crystal & symmetry & case & method & remark & result \\
\hline
vysotskite (PdS) & P42/m & S vacancy (VS) & r2SCAN with HSE06 band edges & further charges may be stable & 0–0 transition energy for hole capture starting from charge state +1 0.60 eV; reorganization energy for hole capture by the q = +1 defect 0.03 eV; emission peak energy for radiative hole capture in charge state +1 0.56 eV; luminescence band width at room temperature for capture of a hole by the defect with charge +1 0.10 eV \\
wurtzite-derived CdGeN2 & - & N vacancy (VN), Wyckoff site 4a, x = 0.11, y = 0.16, z = 0.42 & r2SCAN with HSE06 band edges & further charges may be stable & ZPL (e⁻ capture at q = +3) 1.65 eV; relaxation energy for electron capture in charge state +3 0.79 eV; average phonon energy ⟨ħω⟩ for electron trapping at a defect of charge +3 31 meV; lower limit of the Huang-Rhys parameter for electron capture at q = +3 25.9; classical nonradiative multiphonon (NMP) barrier for electron capture in charge state +3 0.23 eV; luminescence band maximum for radiative capture of an electron by the defect with charge +3 0.86 eV \\
Li4P2S6 & P-3m1 & N-for-S substitution (NS), site multiplicity 6, Wyckoff letter i, coordinates 0.44, 0.56, 0.75 & r2SCAN with HSE06 band edges & - & ZPL (e⁻ capture at q = 0) 2.97 eV; relaxation energy for electron capture in charge state 0 0.91 eV; average phonon energy ⟨ħω⟩ for electron trapping at a defect of charge 0 53 meV; lower limit of the Huang-Rhys parameter for electron capture at q = 0 17.4; classical nonradiative multiphonon (NMP) barrier for electron capture in charge state 0 1.16 eV; luminescence band maximum for radiative capture of an electron by the defect with charge 0 2.06 eV \\
BaNiO2 & Cmcm & interstitial Ba & r2SCAN with HSE06 band edges & further charges may be stable & 0–0 transition energy for hole capture starting from charge state +1 1.52 eV; crossing-point barrier for nonradiative multiphonon hole capture by the center in charge state +1 0.07 eV \\
Mg2(SeO3)F2 & Pnma & Cl on O's site, site 4c at 0.16 0.25 0.1 & r2SCAN with HSE06 band edges & - & ZPL (e⁻ capture at q = +1) 3.74 eV; relaxation energy for electron capture in charge state +1 1.94 eV; average phonon energy ⟨ħω⟩ for electron trapping at a defect of charge +1 53 meV; lower limit of the Huang-Rhys parameter for electron capture at q = +1 36.9; classical nonradiative multiphonon (NMP) barrier for electron capture in charge state +1 0.42 eV; luminescence band maximum for radiative capture of an electron by the defect with charge +1 1.80 eV \\
ordered Mg0.5Cd0.5Te & Cm & Co-for-Mg substitution (CoMg), Wyckoff site 2a, x = 0.25, y = 0, z = 0.75 & r2SCAN+rVV10 with HSE06 band edges & - & 0–0 transition energy for hole capture starting from charge state -1 1.82 eV; reorganization energy for hole capture by the q = -1 defect 0.19 eV; avg. phonon energy (h⁺ capture at q = -1) 18 meV; Huang–Rhys factor (lower bound) for hole capture in the -1 charge state 10.6; crossing-point barrier for nonradiative multiphonon hole capture by the center in charge state -1 3.56 eV; emission peak energy for radiative hole capture in charge state -1 1.63 eV \\
PNF2 & Cmc21 & F vacancy (VF) & r2SCAN+rVV10 with HSE06 band edges & further charges may be stable & 0–0 transition energy for hole capture starting from charge state -1 4.03 eV; reorganization energy for hole capture by the q = -1 defect 1.30 eV; avg. phonon energy (h⁺ capture at q = -1) 88 meV; Huang–Rhys factor (lower bound) for hole capture in the -1 charge state 14.8; crossing-point barrier for nonradiative multiphonon hole capture by the center in charge state -1 1.42 eV; emission peak energy for radiative hole capture in charge state -1 2.72 eV \\
KNaSmTaO5 & P4/nmm & O vacancy (VO), Wyckoff position 8j (0.02, 0.02, 0.67) & r2SCAN with HSE06 band edges & further charges may be stable & 0–0 transition energy for hole capture starting from charge state +1 3.78 eV; reorganization energy for hole capture by the q = +1 defect 1.94 eV; avg. phonon energy (h⁺ capture at q = +1) 41 meV; Huang–Rhys factor (lower bound) for hole capture in the +1 charge state 47.0; crossing-point barrier for nonradiative multiphonon hole capture by the center in charge state +1 0.44 eV; emission peak energy for radiative hole capture in charge state +1 1.84 eV \\
AgInS2 & Pna21 & In antisite on the S site (InS), Wyckoff site 4a, x = 0.09, y = 0.13, z = 0.38 & r2SCAN with HSE06 band edges & further charges may be stable & 0–0 transition energy for hole capture starting from charge state +2 0.86 eV; reorganization energy for hole capture by the q = +2 defect 0.24 eV; avg. phonon energy (h⁺ capture at q = +2) 21 meV; crossing-point barrier for nonradiative multiphonon hole capture by the center in charge state +2 0.40 eV; emission peak energy for radiative hole capture in charge state +2 0.62 eV; luminescence band width at room temperature for capture of a hole by the defect with charge +2 0.27 eV \\
Al4Sb3As & P-43m & Sb vacancy & r2SCAN+rVV10 with HSE06 band edges & further charges may be stable & ZPL (e⁻ capture at q = +1) 0.81 eV; relaxation energy for electron capture in charge state +1 0.41 eV; average phonon energy ⟨ħω⟩ for electron trapping at a defect of charge +1 16 meV; lower limit of the Huang-Rhys parameter for electron capture at q = +1 25.9; classical nonradiative multiphonon (NMP) barrier for electron capture in charge state +1 0.09 eV; luminescence band maximum for radiative capture of an electron by the defect with charge +1 0.39 eV \\
LaCuOSe & P4/nmm & F on Se's site & r2SCAN with HSE06 band edges & - & 0–0 transition energy for hole capture starting from charge state 0 1.52 eV; reorganization energy for hole capture by the q = 0 defect 0.73 eV; avg. phonon energy (h⁺ capture at q = 0) 14 meV; Huang–Rhys factor (lower bound) for hole capture in the 0 charge state 53.7; crossing-point barrier for nonradiative multiphonon hole capture by the center in charge state 0 0.21 eV; emission peak energy for radiative hole capture in charge state 0 0.79 eV \\
BN & P63/mmc & N antisite on the B site (NB) & r2SCAN+rVV10 with HSE06 band edges & further charges may be stable; The perfect crystal gains by a distortion that a defect or a carrier set off in another calculation, so it is probably unstable at 0 K, and these numbers are for the undistorted form & ZPL (e⁻ capture at q = +1) 3.38 eV; relaxation energy for electron capture in charge state +1 1.02 eV; average phonon energy ⟨ħω⟩ for electron trapping at a defect of charge +1 77 meV; lower limit of the Huang-Rhys parameter for electron capture at q = +1 13.1; classical nonradiative multiphonon (NMP) barrier for electron capture in charge state +1 1.37 eV; luminescence band maximum for radiative capture of an electron by the defect with charge +1 2.36 eV \\